DFT results

Sm-Rh-Zn compound SmRhZn [Pnma], (210) slab, terminated by Rh over Sm by r2SCAN -> mean tensile surface stress (τ<sub>11</sub> + τ<sub>22</sub>)/2 1.0 N/m
scandium tantalum nitride (ScTa<sub>2</sub>N<sub>2</sub>) [R-3m] by r2SCAN -> atomic volume 12.4 A^3/atom
Pb2IrBr8 [P-1] by r²SCAN+rVV10 -> minimum Ir–Br interatomic distance 2.47 Å, minimum Pb–Br interatomic distance 2.85 Å
CdCN2 [R-3m], -0.75% uniaxial strain along [11-20] by r²SCAN+rVV10 -> E<sub>strained</sub> − E<sub>unstrained</sub> 0.195 meV per atom, stress along the uniaxial loading direction (positive for tension) -0.640 GPa
orthorhombic SiSe<sub>2</sub>, B<sub>Si</sub> by DD-RSH-CAM -> (0/-1) defect level above the top of the valence band 1.16 eV, (0/-1) defect level below the bottom of the conduction band 2.31 eV
amorphous silicon-nitrogen-oxygen-hydrogen (65 at.% Si, 11 at.% N, 10 at.% O and 14 at.% H, mass density 2.040 g cm⁻³) by r²SCAN+rVV10 (remark: a learned potential made the glass) -> Young's modulus E 80.325 GPa, mean bond distance 2.148 Å, ΔE<sub>f</sub> -0.410 eV/atom, pressure -1.970 GPa
Zn<sub>5</sub>S<sub>2</sub>Se<sub>3</sub> [R3m] by r2SCAN -> lowest zone-center optical phonon frequency (negative if imaginary) 40.55 1/cm, mean phonon thermal conductivity κ<sub>ph</sub> at a temperature of 300 K 13.85 W/mK, κ<sub>ph</sub>(300 K) perpendicular to the c axis 15.24 W/mK, κ<sub>l</sub>,avg (300 K, no isotope scattering) 14.43 W/mK
ZnPbHg<sub>4</sub>S<sub>2</sub>Se<sub>4</sub> [Cm] by HSE06 -> formation energy from the elements -0.38 eV/atom
strontium silver fluoride (SrAgF<sub>4</sub>) [I4<sub>1</sub>/a] by r2SCAN -> linear pressure coefficient of E<sub>g</sub> -5.1 meV/GPa, computed band-gap deformation potential dE_g/d ln V 0.20 eV, computed slope of the minimum direct gap vs. ln(V/V<sub>0</sub>) -0.35 eV, slope of ln(magnetic moment) vs. ln(volume) -0.08, inverse volume compressibility 39.8 GPa
NbNi4Ru [F-43m] by r2SCAN -> Nb 4d PDOS at E<sub>F</sub> (states/eV/Nb atom) 0.93, Ni 3d PDOS at E<sub>F</sub> (states/eV/Ni atom) 0.96, Ru 4d PDOS at E<sub>F</sub> (states/eV/Ru atom) 1.48
Sc-Cu-Zn compound Sc<sub>2</sub>Cu<sub>2</sub>Zn<sub>15</sub> [R-3m] by r2SCAN -> reflectivity (450 nm) 55 %, reflectivity (550 nm) 51 %, reflectivity (633 nm) 53 %, reflectivity (650 nm) 54 %
Sr2In12Ga [P4/nbm] by r2SCAN -> unsigned quadrupole coupling constant (QCC) of Ga 5.21 MHz, position of the highest-frequency peak in the gallium NQR spectrum 2.60 MHz
HfZr3Ga4Sb4 [I4mm] by r2SCAN -> theoretical density 7.767 g/cm3, ⟨d<sub>NN</sub>⟩ 2.852 Å, length of lattice vector a 5.562 Å, lattice parameter c 16.83 Å, mean bond length between the Zr site and its 9 nearest neighbours 2.962 Å
Ba-Pt-Ga compound BaPt<sub>3</sub>Ga<sub>4</sub> [P4/mmm] by HSE06 -> lowest zone-center optical phonon frequency (negative if imaginary) 51.95 1/cm
lanthanum titanium nitride (LaTiN<sub>2</sub>) [P4/nmm], (103) slab by PBEsol (remark: perhaps lowered by a distortion) -> surface energy per unit area 1.26 J/m2
scandium hafnium nitride (ScHf<sub>3</sub>N<sub>4</sub>) [Cmmm] by PBEsol -> electronic density of states near the Fermi level (within about 0.2 eV) 0.271 states/eV per atom
Sc-Mg-Sn compound Sc<sub>4</sub>Mg<sub>3</sub>Sn [R-3m] by r2SCAN -> minimum Sc–Mg interatomic distance 3.01 Å, minimum Sc–Sn interatomic distance 3.07 Å
Mg<sub>2</sub>Cd<sub>3</sub>S<sub>4</sub>Se [Imm2] by PET-OMat-S (machine-learned potential) -> compression modulus 52 GPa
Ba-Cu-Au compound Ba<sub>2</sub>CuAu [R3m] by r²SCAN+rVV10 (remark: metallic, and in good metals electrons carry most of the heat) -> κ<sub>e</sub> at 300 K (Wiedemann–Franz, r2SCAN) 21 W/mK, ratio of bulk to shear moduli (K/G) 2.54, longitudinal sound velocity v<sub>L</sub> 2.27 km s⁻¹, transverse speed of sound 1.16 km s⁻¹, average speed of sound 1.30 km s⁻¹, Debye temperature T<sub>D</sub> 115 K, κ<sub>min</sub> 0.23 W/mK
sodium calcium fluoride (Na<sub>2</sub>CaF<sub>4</sub>) [I4<sub>1</sub>/amd] by r2SCAN -> splitting of the top two valence bands 0.00 eV
MgF<sub>2</sub>(101) (P4<sub>2</sub>/mnm)/ZnPtF<sub>6</sub>(11-20) (R-3) interface, lattice match 2 by r²SCAN+rVV10 -> ideal work of separation (W<sub>sep</sub>) 0.697 J/m2, shortest interatomic distance across the interface 1.95 Å, interface dipole potential step ΔV -0.706 eV
barium lanthanum zinc silicide (BaLaZn<sub>2</sub>Si<sub>2</sub>) [P-3m1], -2% biaxial strain in the (0001) plane by SevenNet-l3i5 (machine-learned potential) -> atomic volume 24.2 A^3/atom
lithium nickel nitride (Li<sub>5</sub>Ni<sub>3</sub>N<sub>3</sub>) [P-62m] by r2SCAN -> computed band gap E<sub>g</sub> 0.00 eV
hafnium titanium oxide (HfTiO<sub>4</sub>) [P-1], Ti<sub>i</sub> by r²SCAN with HSE06 band edges (remark: further charges may be stable) -> (+4/+3) defect level above the top of the valence band 3.00 eV, (+4/+3) defect level below the bottom of the conduction band 1.92 eV, (+3/+2) defect level above the top of the valence band 3.25 eV, (+3/+2) defect level below the bottom of the conduction band 1.67 eV, (+2/+1) defect level above the top of the valence band 3.91 eV, (+2/+1) defect level below the bottom of the conduction band 1.01 eV